DFT (PBEsol) run on IrRu₅ (P6̄m2) finished: unit cell volume (Z = 1) = 80.65 Å³
DFT-LDA run on ordered Ta₀.₄Nb₀.₆P (R3̄m) finished: unit-cell volume (hexagonal axes) = 467.5 Å³, number of atoms in the cell = 30
DFT (PBE) run on WN (P6₃/mmc) finished: volume of the unit cell (Z = 2) = 40.86 Å³
r2SCAN meta-GGA run on ZrTiIr (Imma) finished: unit cell volume = 210.0 Å³, number of formula units Z = 4
r2SCAN meta-GGA run on Ti₈C₃N₄ (C2/m) finished: unit-cell volume = 310.8 Å³, number of atoms in the cell = 30, volume per atom = 10.36 Å³
DFT (PBE) run on Lu₂CoGa₃ (P6₃/mmc) finished: unit-cell volume (Z = 4) = 442.6 Å³
MACE-MPA-0+D3(BJ) (machine-learned potential) run on HfO₂ (P4₂/nmc) finished: cell volume V (6 atoms) = 66.14 Å³, volume per atom = 11.02 Å³
DFT (PBE) run on Ti₂CuAl₃ (Cm) finished: conventional cell volume = 184.5 Å³, number of atoms in the cell = 12
PET-OMAD-S+D3(BJ) (machine-learned potential) run on Y₂CI₂ (R3̄m) finished: conventional cell volume (hexagonal axes) = 369.1 Å³, number of formula units Z = 3, volume per atom = 24.61 Å³
r2SCAN+rVV10 run on KLuS₂ (P6₃/mmc) finished: conventional cell volume = 194.5 Å³, number of formula units Z = 2, volume per atom = 24.31 Å³
r2SCAN+D3(BJ) run on 3R-GaSe finished: unit cell volume (hexagonal axes) = 293.9 Å³, number of atoms in the cell = 12, volume per atom = 24.49 Å³
r2SCAN meta-GGA run on YAlNb₂O₈ (C2) finished: unit cell volume = 260.3 Å³, number of formula units Z = 2
r2SCAN+rVV10 run on U5Sb4 (P63/mcm) finished: unit cell volume = 492.5 Å³, number of atoms in the cell = 18
r2SCAN+rVV10 run on SrHf(BO3)2 (R-3) finished: volume of the unit cell (hexagonal axes, Z = 3) = 359.7 Å³
TPSS run on Rb₂AgSbCl₆ (Fm3̄m) finished: unit cell volume = 1239 Å³, number of formula units Z = 4, volume per atom = 30.97 Å³
MACE-MPA-0 (machine-learned potential) run on La₄Ni₄As₂SbP (Imm2) finished: cell volume (24 atoms) = 506.4 Å³
r2SCAN meta-GGA run on Mg₂TiO₄ (Pbam) finished: volume of the conventional unit cell (14 atoms) = 142.7 Å³, volume per atom = 10.19 Å³
DFT (PBEsol) run on Rh₆SnPb (Cm) finished: volume of the conventional unit cell = 729.4 Å³, number of atoms in the cell = 48, volume per atom = 15.20 Å³
DFT (PBEsol) run on Hg2SeTe (P3m1) finished: unit cell volume = 509.5 Å³, number of formula units Z = 4
DFT (PBEsol) run on SiP (Fm-3m) finished: unit cell volume (Z = 4) = 119.7 Å³
rVV10 run on Sb₄Te₄SeS (P2/m) finished: unit cell volume = 315.8 Å³, number of formula units Z = 1
r2SCAN+D3(BJ) run on La2Bi2O4IBr3 (I4mm) finished: conventional cell volume = 544.1 Å³, number of formula units Z = 2
r2SCAN meta-GGA run on InSbO4 (P2/c) finished: unit cell volume (Z = 2) = 145.0 Å³
DFT (PBEsol) run on Cs₂KMoF₆ (Fm3̄m) finished: unit cell volume (Z = 4) = 766.4 Å³
r2SCAN+rVV10 run on chalcopyrite LiGaSe₂ finished: unit cell volume = 367.4 Å³, number of atoms in the cell = 16, volume per atom = 22.96 Å³
r2SCAN meta-GGA run on CaPd₂P₂ (P4/mmm) finished: unit cell volume (5 atoms) = 84.34 Å³
PET-MAD-S 1.6+D3(BJ) (machine-learned potential) run on hexagonal CsMgCl₃ (P6₃/mmc) finished: cell volume = 276.3 Å³, number of formula units Z = 2, volume per atom = 27.63 Å³
DFT (PBEsol) run on Ta4Nb7 (P-1) finished: unit cell volume = 193.1 Å³, number of formula units Z = 1
r2SCAN meta-GGA run on ScCu2Zn4 (I4/mmm) finished: cell volume (14 atoms) = 198.9 Å³
r2SCAN meta-GGA run on Li2IrN (P-3m1) finished: volume of the conventional unit cell (4 atoms) = 52.04 Å³
optB88-vdW run on SrPbCu₂O₂S₂ (P3m1) finished: cell volume V (Z = 1) = 148.2 Å³
DFT (PBEsol) run on GeSiO₄ (Cmmm) finished: cell volume = 104.4 Å³, number of formula units Z = 2